PBEsol with spin–orbit coupling predicts that PtMnTi2 (P4/mmm) has a median phonon energy weighted by contribution to the resistivity at 77 K of 9.1 meV.

r2SCAN gives Hf2Se (P63/mmc) a median phonon energy weighted by contribution to the resistivity at 77 K of 11 meV.

r2SCAN gives SnRhSm (P-62m) a median phonon energy weighted by contribution to the resistivity at 77 K of 10 meV.

r2SCAN gives Sc6S5 (C2/m) a median phonon energy weighted by contribution to the resistivity at 77 K of 19 meV.

r2SCAN gives cubic Laves phase Cr2Ta a median phonon energy weighted by contribution to the resistivity at 77 K of 17 meV.